| crystal | space group | functional | result |
|---|---|---|---|
| trigonal Ru<sub>2</sub>PtNi | P3m1, No. 156 | SevenNet-0 (machine-learned potential) | volume of the conventional unit cell (Z = 1) 53.92 Å³; volume per atom 13.48 Å³ |
| triclinic MnO(OH)<sub>2</sub> (manganous acid) | P1, No. 1 | r2SCAN+rVV10 | volume of the conventional unit cell (Z = 2) 97.68 Å³ |
| monoclinic KGaF<sub>4</sub> (potassium tetrafluorogallate) | P2<sub>1</sub>/m, No. 11 | r2SCAN+rVV10 | volume of the conventional unit cell (24 atoms) 339.6 Å³ |
| hexagonal Mg<sub>2</sub>ZnO<sub>3</sub> | P-6m2, No. 187 | PBE | volume of the conventional unit cell (Z = 2) 138.1 Å³ |
| tetragonal Sc<sub>3</sub>IrZn<sub>2</sub> | P4/mmm, No. 123 | r2SCAN-L | volume of the conventional unit cell 107.1 Å³; number of atoms in the cell 6 |
| monoclinic BaZn<sub>3</sub>O<sub>4</sub> | P2<sub>1</sub>/m, No. 11 | HSEsol | volume of the conventional unit cell (Z = 2) 241.4 Å³; volume per atom 15.09 Å³ |
| tetragonal SrO (strontium monoxide) | P4/nmm, No. 129 | PBE+D3(BJ) | volume of the conventional unit cell 66.70 Å³; number of atoms in the cell 4 |
| tetragonal Ba<sub>2</sub>ZrTiO<sub>6</sub> | P4/mmm, No. 123 | SevenNet-0 (machine-learned potential) | volume of the conventional unit cell (10 atoms) 142.5 Å³; volume per atom 14.25 Å³ |
| monoclinic NbOBrCl | C2, No. 5 | r²SCAN | volume of the conventional unit cell (Z = 4) 369.3 Å³ |
| monoclinic ordered AlP<sub>0.75</sub>As<sub>0.25</sub> | Cm, No. 8 | PBE | volume of the conventional unit cell 344.9 Å³; number of atoms in the cell 16 |
| tetragonal Cs<sub>2</sub>NO<sub>8</sub>I | I-4m2, No. 119 | PBE | volume of the conventional unit cell 530.0 Å³; number of formula units Z 2 |
| CoCuAl6 | P-6m2 | PET-OMat-S (machine-learned potential) | volume of the conventional unit cell (8 atoms) 119.2 Å³ |